Calculated properties

Q: What does PW91 give for NbSi2Ti (Pmmm, orthorhombic)?
A: The unit-cell volume (4 atoms) is 61.45 Å³ and the volume per atom is 15.36 Å³.

Task: estimate the r2SCAN+rVV10 result for BiCdNa (P4/nmm, tetragonal).
Answer: unit-cell volume 170.1 Å³ and number of atoms in the cell 6

Task: estimate the r²SCAN result for Ag2GaLaSn (P4/nmm, tetragonal).
Answer: unit-cell volume 228.6 Å³ and number of formula units Z 2

Q: What does GGA-PBEsol give for C5Ta2V2W (P3m1, trigonal)?
A: The unit-cell volume (Z = 1) is 102.3 Å³.

Q: What does GGA-PBEsol give for hexagonal close-packed elemental rhodium?
A: The unit-cell volume (2 atoms) is 27.41 Å³.

Task: estimate the EAM (force field) result for AgAl4Cu2 (R-3m, rhombohedral).
Answer: unit-cell volume (hexagonal axes) 325.8 Å³ and number of atoms in the cell 21

Q: What does r2SCAN0 give for Ba2Cl6Mg (Fm-3m, cubic)?
A: The unit-cell volume (36 atoms) is 912.2 Å³.

Task: estimate the HSE06 result for TiPt3CuAg (Pm).
Answer: unit-cell volume (Z = 1) 89.17 Å³

Q: What does GGA-PBEsol give for AlCu2Fe4Hf4In3Rh2 (Fmm2, orthorhombic) (remark: not the ground state)?
A: The unit-cell volume (64 atoms) is 967.0 Å³.

Task: estimate the PET-OMat-S (machine-learned potential) result for CSi5 (P3m1, trigonal).
Answer: unit-cell volume (6 atoms) 101.1 Å³

Q: What does PET-OMAD-S (machine-learned potential) give for O8TiVW2 (Cmm2, orthorhombic)?
A: The unit-cell volume (Z = 2) is 252.7 Å³.

Q: What does r2SCAN+rVV10 give for AgTaO3 (silver tantalate) (Cmcm, orthorhombic)?
A: The unit-cell volume is 246.0 Å³ and the number of formula units Z is 4.

Task: estimate the GGA-PBEsol result for Sn2Si3 (R-3m).
Answer: unit-cell volume (hexagonal axes) 764.5 Å³ and number of formula units Z 6

Q: What does PET-OMAD-S (machine-learned potential) give for N2TaW (P3m1, trigonal)?
A: The unit-cell volume (Z = 1) is 48.78 Å³.

Q: What does HSE06 give for ClF2K (C2/m, monoclinic) (remark: doubtful: it relaxed to a cell whose proportions differ from the given one's by over 8%)?
A: The unit-cell volume is 187.1 Å³ and the number of atoms in the cell is 8.

Task: estimate the MACE-MPA-0 (machine-learned potential) result for CaO2Zn (P4/mmm, tetragonal).
Answer: unit-cell volume 50.13 Å³ and number of atoms in the cell 4